r2SCAN meta-GGA predicts that Fe4Rh3 (C2/m, monoclinic) has a mean E_vac for a set of vacancies of 1.66 eV.
r2SCAN meta-GGA gives Rh3Cu5 (R-3m) a mean E_vac for a set of vacancies of 1.25 eV.
r2SCAN meta-GGA gives PrGa4 (Imma) a mean E_vac for a set of vacancies of 0.62 eV.
r2SCAN meta-GGA predicts that Zr2Fe3Ni (R-3m) has a mean E_vac for a set of vacancies of 2.49 eV.